DFT results

Y6Au4AlGa in No. 69 by r2SCAN meta-GGA → cell volume 1111 Å³, number of formula units Z 4